formula & symmetry & case & functional & double donor level (+2/+1) above E_v [eV] & double donor level (+2/+1) below E_c [eV] & donor level (+1/0) above E_v [eV] & donor level (+1/0) below E_c [eV] \\
\hline
ordered Mg0.75Hg0.25Se & P-43m, No. 215 & chromium-for-magnesium substitution & r2SCAN+rVV10 with HSE06 band edges & 0.37 & 1.96 & 1.14 & 1.20 \\